Calculated properties

With DFT (r2SCAN), we obtain for Hf6Rh7Ga16 (space group No. 225) an unscreened Drude plasma energy of 2.57 eV, a lowest plasmon energy of 17.57 eV, a solar absorptance at zero transmittance of 47 %, a luminous transmittance of a 10 nm thick film of 20 % and a mean imaginary dielectric constant ε₂ due to interband transitions at wavelengths of 800 to 2500 nm of 28.

Calculations on Ba3Ag4In4 (space group No. 71) with DFT (r2SCAN) yield an unscreened Drude plasma energy of 3.88 eV, a smallest principal Drude plasma energy ħω_p of 3.09 eV, a lowest plasmon energy of 9.10 eV, a −ε_1/ε_2 at 633 nm of 1.3, a solar absorptance at zero transmittance of 33 % and a luminous transmittance of a 10 nm thick film of 49 %.

Calculations on YCu5 (space group No. 216) with DFT (r2SCAN) yield an unscreened Drude plasma energy of 3.61 eV, a lowest plasmon energy of 9.78 eV, a −ε_1/ε_2 at 633 nm of 0.16, a solar absorptance at zero transmittance of 36 %, a luminous transmittance of a 10 nm thick film of 24 % and a mean imaginary dielectric constant ε₂ due to interband transitions at wavelengths of 800 to 2500 nm of 37.

With DFT (r2SCAN), we obtain for CuAg4Au4 (space group No. 139) an unscreened Drude plasma energy of 7.68 eV, a smallest principal Drude plasma energy ħω_p of 7.35 eV, a −ε_1/ε_2 at 633 nm of 5.2, a solar absorptance at zero transmittance of 17 %, a luminous transmittance of a 10 nm thick film of 57 % and a width of the hyperbolic region of 0.00 eV.

Calculations on AuSb3 (space group No. 166) with r²SCAN+rVV10 yield an unscreened Drude plasma energy of 8.95 eV, a smallest principal Drude plasma energy ħω_p of 8.74 eV, a lowest plasmon energy of 15.49 eV, a −ε_1/ε_2 at 633 nm of 2.1, a solar absorptance at zero transmittance of 12 % and a luminous transmittance of a 10 nm thick film of 14 %.

Calculations on LaRhAu (space group No. 14) with DFT (r2SCAN) yield an unscreened Drude plasma energy of 2.44 eV, a smallest principal Drude plasma energy ħω_p of 2.04 eV, a lowest plasmon energy of 11.71 eV, a solar absorptance at zero transmittance of 47 %, a luminous transmittance of a 10 nm thick film of 22 % and a width of the hyperbolic region of 0.00 eV.

Calculations on Ta2AlB (space group P63/mmc) with DFT (r2SCAN) yield an unscreened Drude plasma energy of 4.24 eV, a lowest plasmon energy of 20.60 eV, a solar absorptance at zero transmittance of 49 %, a luminous transmittance of a 10 nm thick film of 31 %, a width of the hyperbolic region of 0.00 eV and a mean imaginary dielectric constant ε₂ due to interband transitions at wavelengths of 800 to 2500 nm of 23.

With DFT (r2SCAN), we obtain for Ba3Ir4Sn4 (space group No. 217) an unscreened Drude plasma energy of 2.47 eV, a lowest plasmon energy of 11.91 eV, a solar absorptance at zero transmittance of 53 %, a luminous transmittance of a 10 nm thick film of 32 % and a mean imaginary dielectric constant ε₂ due to interband transitions at wavelengths of 800 to 2500 nm of 18.

Calculations on Zn2Al (space group No. 139) with DFT (r2SCAN) yield an unscreened Drude plasma energy of 11.71 eV, a smallest principal Drude plasma energy ħω_p of 11.41 eV, a lowest plasmon energy of 13.71 eV, a −ε_1/ε_2 at 633 nm of 1.7, a solar absorptance at zero transmittance of 11 % and a luminous transmittance of a 10 nm thick film of 14 %.

Calculations on ScGe (space group No. 71) with DFT (r2SCAN) yield an unscreened Drude plasma energy of 3.10 eV, a smallest principal Drude plasma energy ħω_p of 2.18 eV, a lowest plasmon energy of 16.05 eV, a solar absorptance at zero transmittance of 47 %, a luminous transmittance of a 10 nm thick film of 26 % and a width of the hyperbolic region of 0.00 eV.

With DFT (r2SCAN), we obtain for La3Pt4Al2 (space group C2/m) an unscreened Drude plasma energy of 3.47 eV, a smallest principal Drude plasma energy ħω_p of 2.90 eV, a lowest plasmon energy of 13.02 eV, a −ε_1/ε_2 at 633 nm of 0.28, a solar absorptance at zero transmittance of 42 % and a luminous transmittance of a 10 nm thick film of 35 %.

Calculations on Ag2CuSn (space group No. 216) with DFT (r2SCAN) yield an unscreened Drude plasma energy of 7.00 eV, a lowest plasmon energy of 11.76 eV, a −ε_1/ε_2 at 633 nm of 0.06, a solar absorptance at zero transmittance of 32 %, a luminous transmittance of a 10 nm thick film of 17 % and a mean imaginary dielectric constant ε₂ due to interband transitions at wavelengths of 800 to 2500 nm of 20.

Calculations on MgZr2C (space group No. 194) with DFT (r2SCAN) yield an unscreened Drude plasma energy of 3.62 eV, a smallest principal Drude plasma energy ħω_p of 2.46 eV, a lowest plasmon energy of 6.12 eV, a −ε_1/ε_2 at 633 nm of 0.25, a solar absorptance at zero transmittance of 48 % and a luminous transmittance of a 10 nm thick film of 45 %.

With DFT (r2SCAN), we obtain for Pt2NiSn (space group No. 139) an unscreened Drude plasma energy of 3.65 eV, a smallest principal Drude plasma energy ħω_p of 3.11 eV, a lowest plasmon energy of 14.96 eV, a −ε_1/ε_2 at 633 nm of 0.23, a solar absorptance at zero transmittance of 39 % and a luminous transmittance of a 10 nm thick film of 24 %.

With DFT (r2SCAN), we obtain for Tm4Ir7Ge6 (space group Im-3m) an unscreened Drude plasma energy of 2.62 eV, a lowest plasmon energy of 17.83 eV, a solar absorptance at zero transmittance of 54 %, a luminous transmittance of a 10 nm thick film of 20 % and a mean imaginary dielectric constant ε₂ due to interband transitions at wavelengths of 800 to 2500 nm of 11.

Calculations on LaNiPdGe2 (space group P4/nmm) with DFT (r2SCAN) yield an unscreened Drude plasma energy of 4.37 eV, a smallest principal Drude plasma energy ħω_p of 3.09 eV, a lowest plasmon energy of 15.01 eV, a −ε_1/ε_2 at 633 nm of 0.01, a solar absorptance at zero transmittance of 43 % and a luminous transmittance of a 10 nm thick film of 34 %.